Calculated properties

Mn2CrGa in P4/mmm | r2SCAN | site moments (Mn): 3.65 μB | site moments (Cr): -3.31 μB | site moments (Ga): -0.07 μB
Ba8CoTi3Si8O32 in P4 | r²SCAN+U | site moments (Co): 2.98 μB
sodium indium neptunium chloride (NaInNpCl$_{6}$) in P$\bar{3}$1c | r²SCAN+rVV10 | site moments (Np): 2.88 μB
VFeRhPt in Pmmm | r2SCAN | site moments (V): -1.66 μB | site moments (Fe): 3.14 μB | site moments (Rh): 0.42 μB | site moments (Pt): 0.18 μB